Simulation summary

Crystal & Symmetry & Theory & Result \\
\hline
YbPdSn2 & Cmcm & r²SCAN & energy above the convex hull 0.0 meV atom⁻¹; cohesive energy 3.86 eV/atom; DOS at the Fermi level 0.49 per eV per atom; bare electronic specific heat coefficient γ 4.64 mJ/(mol K²); mass density 9.46 g/cm^3; formation energy per atom including spin-orbit coupling -0.692 eV/atom \\
PdCu$_{2}$Ge & No. 119 & r²SCAN & energy above the convex hull 77 meV atom⁻¹; cohesive energy 4.07 eV/atom; DOS at the Fermi level 0.40 per eV per atom; bare electronic specific heat coefficient γ 3.72 mJ/(mol K²); mass density 9.64 g/cm^3 \\
Al$_{4}$AgPdSr$_{2}$ & No. 38 & r²SCAN & energy above the convex hull 18 meV atom⁻¹; cohesive energy 3.58 eV/atom; DOS at the Fermi level 0.42 per eV per atom; bare electronic specific heat coefficient γ 7.84 mJ/(mol K²); mass density 4.47 g/cm^3 \\
Al$_{2}$Pt$_{3}$PdY$_{2}$ & No. 156 & r²SCAN & energy above the convex hull 15 meV atom⁻¹; cohesive energy 5.77 eV/atom; DOS at the Fermi level 0.49 per eV per atom; bare electronic specific heat coefficient γ 9.28 mJ/(mol K²); mass density 10.27 g/cm^3; formation energy per atom including spin-orbit coupling -1.180 eV/atom \\
Pt$_{2}$Ni$_{9}$Co & No. 123 & r²SCAN & energy above the convex hull 9 meV atom⁻¹; cohesive energy 4.89 eV/atom; DOS at the Fermi level 1.18 per eV per atom; bare electronic specific heat coefficient γ 33.4 mJ/(mol K²); mass density 11.79 g/cm^3; formation energy per atom including spin-orbit coupling -0.053 eV/atom \\
LaPd8Al4 & I4/mmm & r²SCAN & energy above the convex hull 62 meV atom⁻¹; cohesive energy 4.76 eV/atom; DOS at the Fermi level 0.44 per eV per atom; bare electronic specific heat coefficient γ 13.5 mJ/(mol K²); mass density 8.74 g/cm^3 \\
Rh$_{14}$CrSc & No. 123 & r²SCAN & energy above the convex hull 40 meV atom⁻¹; cohesive energy 5.41 eV/atom; DOS at the Fermi level 1.05 per eV per atom; bare electronic specific heat coefficient γ 39.7 mJ/(mol K²); mass density 11.43 g/cm^3 \\
CaY3Ag2 & Pmc21 & r²SCAN & energy above the convex hull 25 meV atom⁻¹; cohesive energy 3.56 eV/atom; DOS at the Fermi level 0.89 per eV per atom; bare electronic specific heat coefficient γ 12.60 mJ/(mol K²); mass density 5.19 g/cm^3 \\
Li$_{3}$CmBi$_{2}$ & No. 164 & r²SCAN & energy above the convex hull 0.0 meV atom⁻¹; cohesive energy 2.95 eV/atom; DOS at the Fermi level 0.03 per eV per atom; bare electronic specific heat coefficient γ 0.10 ×10⁻⁴ k_B/K per atom; mass density 8.13 g/cm^3; total magnetic moment 7 μB per formula unit \\
Al$_{9}$Ag$_{2}$Sr$_{3}$ & No. 71 & r²SCAN & energy above the convex hull 55 meV atom⁻¹; cohesive energy 3.34 eV/atom; DOS at the Fermi level 0.22 per eV per atom; bare electronic specific heat coefficient γ 7.3 mJ/(mol K²); mass density 3.96 g/cm^3 \\
Fe$_{7}$Sc$_{4}$Ge$_{6}$ & No. 229 & r²SCAN & energy above the convex hull 110 meV atom⁻¹; cohesive energy 4.59 eV/atom; DOS at the Fermi level 0.60 per eV per atom; bare electronic specific heat coefficient γ 24.1 mJ/(mol K²); mass density 6.65 g/cm^3 \\
Ta$_{3}$Cu$_{2}$S$_{6}$ & No. 36 & r²SCAN & energy above the convex hull 0.0 meV atom⁻¹; cohesive energy 5.54 eV/atom; DOS at the Fermi level 0.26 per eV per atom; bare electronic specific heat coefficient γ 6.7 mJ/(mol K²); mass density 7.51 g/cm^3; formation energy per atom including spin-orbit coupling -1.040 eV/atom \\